Simulation summary

r²SCAN run on orthorhombic KAlO2 (space group Pna21) finished: conventional cell volume (16 atoms) = 232.3 Å³, volume per atom = 14.52 Å³
HSE06 run on orthorhombic ScPt2Sn (space group Cmcm) finished: conventional cell volume (Z = 4) = 295.6 Å³
PET-OMat-S (machine-learned potential) run on hexagonal diamond Si finished: conventional cell volume = 81.68 Å³, number of atoms in the cell = 4, volume per atom = 20.42 Å³
r²SCAN run on rhombohedral Co10Ni3Si30 (space group R-3m) finished: conventional cell volume (hexagonal axes, Z = 3) = 1734 Å³
r²SCAN run on orthorhombic YbAuCd (space group Pnma) finished: conventional cell volume = 274.2 Å³, number of atoms in the cell = 12
PW91 run on wurtzite GaAs (space group P63mc) finished: conventional cell volume = 94.89 Å³, number of atoms in the cell = 4
PET-OMat-S (machine-learned potential) run on orthorhombic InBiTe (space group Pnma) (remark: doubtful: it relaxed to a cell whose proportions differ from the given one's by over 8%) finished: conventional cell volume = 443.6 Å³, number of atoms in the cell = 12
r2SCAN+rVV10 run on trigonal Cr2Mn (space group P-3m1) finished: conventional cell volume (3 atoms) = 32.90 Å³, volume per atom = 10.97 Å³